Simulation summary

[DFT (PBEsol)] NbSTe (space group F-43m): cell volume V = 1145 Å³, number of atoms in the cell = 48
[OFR2] V2CSb (space group P63/mmc): cell volume V (Z = 2) = 107.2 Å³